Calculated properties

| Compound | Space group | Functional | Result |
|---|---|---|---|
| Cu₅Ga | R32 | r2SCAN meta-GGA | distance between nearest copper atoms 2.55 Å; Cu–Ga nearest-neighbor distance 2.56 Å |
| AuPtZr | Cmcm | r2SCAN meta-GGA | Zr–Pt nearest-neighbor distance 2.80 Å; distance between nearest gold atoms 2.83 Å |
| B₂MnV | Amm2 | r2SCAN meta-GGA | distance between nearest boron atoms 1.79 Å; Mn–B nearest-neighbor distance 2.21 Å; V–B nearest-neighbor distance 2.21 Å |
| AuHfIn | I4/mmm | r2SCAN meta-GGA | distance between nearest indium atoms 2.80 Å; Hf–Au nearest-neighbor distance 2.87 Å |
| As₄Fe₃Ni | Pm | r2SCAN meta-GGA | Fe–As nearest-neighbor distance 2.34 Å; Ni–As nearest-neighbor distance 2.37 Å |
| BiCaPt₄ | F-43m | r2SCAN meta-GGA | distance between nearest platinum atoms 2.71 Å; Ca–Pt nearest-neighbor distance 3.18 Å; Pt–Bi nearest-neighbor distance 3.18 Å |
| Np₂S₆Zr | C2/m | r2SCAN+rVV10 | Zr–S nearest-neighbor distance 2.55 Å; Np–S nearest-neighbor distance 2.66 Å |
| Cl₂F₅Mn₂Rb₃ | I4/mmm | r2SCAN+U | Mn–F nearest-neighbor distance 2.08 Å; Mn–Cl nearest-neighbor distance 2.53 Å; Rb–F nearest-neighbor distance 2.99 Å |
| Sb₂Sc₃Zr | P-4m2 | r2SCAN meta-GGA | Sc–Sb nearest-neighbor distance 2.94 Å; Sc–Zr nearest-neighbor distance 2.99 Å |
| AsLaMoO | P4/nmm | r2SCAN meta-GGA | La–O nearest-neighbor distance 2.36 Å; Mo–As nearest-neighbor distance 2.60 Å |
| Na₂S₄TiU | P2/m | r2SCAN meta-GGA | Ti–S nearest-neighbor distance 2.60 Å; U–S nearest-neighbor distance 2.70 Å; Na–S nearest-neighbor distance 2.81 Å |
| Na₂NpO₆Pb | P2₁/c | r2SCAN meta-GGA | Np–O nearest-neighbor distance 2.05 Å; Pb–O nearest-neighbor distance 2.16 Å; Na–O nearest-neighbor distance 2.36 Å |
| LaMg₂ | P6₃/mmc | r2SCAN meta-GGA | distance between nearest magnesium atoms 3.07 Å; La–Mg nearest-neighbor distance 3.61 Å |
| AsCaNi₂P | I4mm | r2SCAN meta-GGA | Ni–P nearest-neighbor distance 2.25 Å; Ni–As nearest-neighbor distance 2.36 Å; Ca–As nearest-neighbor distance 3.05 Å |
| Fe₂MnV₃ | P4/mmm | r2SCAN meta-GGA | V–Fe nearest-neighbor distance 2.55 Å; V–Mn nearest-neighbor distance 2.59 Å |
| Y2CoCrO6 | P21/c | r2SCAN+U | Co–O nearest-neighbor distance 1.92 Å; Cr–O nearest-neighbor distance 1.97 Å; Y–O nearest-neighbor distance 2.23 Å |
| CaRu2O6 | Pnma | r2SCAN meta-GGA | Ru–O nearest-neighbor distance 1.90 Å; Ca–O nearest-neighbor distance 2.37 Å |
| Te₈Ti₄V | R-3m | r2SCAN+rVV10 | Ti–Te nearest-neighbor distance 2.78 Å; V–Te nearest-neighbor distance 2.80 Å |
| Ag₃PSe₄ | P-43n | r2SCAN meta-GGA | P–Se nearest-neighbor distance 2.23 Å; Ag–Se nearest-neighbor distance 2.72 Å |
| TlTiVO6 | P42nm | r2SCAN meta-GGA | V–O nearest-neighbor distance 1.84 Å; Ti–O nearest-neighbor distance 1.95 Å; Tl–O nearest-neighbor distance 2.16 Å |
| CuGe13Si17P | Pm | r2SCAN meta-GGA | Si–P nearest-neighbor distance 2.27 Å; Cu–P nearest-neighbor distance 2.28 Å; Cu–Si nearest-neighbor distance 2.32 Å; distance between nearest silicon atoms 2.34 Å; Ge–Si nearest-neighbor distance 2.38 Å |
| Ag₃Br₆Cl₂Mn | C2/m | r2SCAN+U+rVV10 | Ag–Cl nearest-neighbor distance 2.41 Å; Ag–Br nearest-neighbor distance 2.62 Å; Mn–Br nearest-neighbor distance 2.64 Å |
| AgCrSe₃Sr | P2₁/m | r2SCAN meta-GGA | Cr–Se nearest-neighbor distance 2.51 Å; Ag–Se nearest-neighbor distance 2.59 Å; Sr–Se nearest-neighbor distance 3.14 Å |
| Ca₂F₈Np | I4/mmm | r2SCAN+U | Np–F nearest-neighbor distance 2.27 Å; Ca–F nearest-neighbor distance 2.36 Å |
| Ga₂In₅Y₄ | P2/m | r2SCAN meta-GGA | distance between nearest gallium atoms 2.56 Å; In–Ga nearest-neighbor distance 2.88 Å; Y–Ga nearest-neighbor distance 3.00 Å; distance between nearest indium atoms 3.10 Å |
| PbFCl-type FLaS | - | r2SCAN meta-GGA | La–F nearest-neighbor distance 2.58 Å; La–S nearest-neighbor distance 2.94 Å |
| NNbSnTi | P-6m2 | r2SCAN meta-GGA | Ti–N nearest-neighbor distance 2.08 Å; Nb–N nearest-neighbor distance 2.21 Å; Ti–Sn nearest-neighbor distance 2.95 Å; Nb–Sn nearest-neighbor distance 2.96 Å |
| BiMnO₄ | I4₁/a | r2SCAN+U | Mn–O nearest-neighbor distance 1.70 Å; Bi–O nearest-neighbor distance 2.40 Å |
| NbVWMo | F-43m | r2SCAN meta-GGA | Nb–Mo nearest-neighbor distance 2.73 Å; Nb–V nearest-neighbor distance 2.73 Å; V–W nearest-neighbor distance 2.73 Å |
| C7H5N5 | P21/m | r2SCAN+rVV10 | C–H nearest-neighbor distance 1.08 Å; C–N nearest-neighbor distance 1.16 Å; distance between nearest nitrogen atoms 1.35 Å; distance between nearest carbon atoms 1.39 Å |
| C₄H₁₀CoKN₂O₇ | P2/c | r2SCAN+U+rVV10 | O–H nearest-neighbor distance 0.97 Å; N–H nearest-neighbor distance 1.02 Å; C–H nearest-neighbor distance 1.09 Å; C–O nearest-neighbor distance 1.25 Å; Co–O nearest-neighbor distance 1.91 Å; K–O nearest-neighbor distance 2.57 Å |
| Pd₈Ti₂Y | C2/m | r2SCAN meta-GGA | Ti–Pd nearest-neighbor distance 2.63 Å; Y–Pd nearest-neighbor distance 2.83 Å |